DFT results

Within r²SCAN, LaMgNi2As2 [No. 164] is found to have a cell volume V of 103.9 Å³, a number of formula units Z of 1 and a volume per atom of 17.32 Å³. Within r²SCAN, Li2NiP2 [No. 119] is found to have a cell volume V of 133.7 Å³ and a number of atoms in the cell of 10.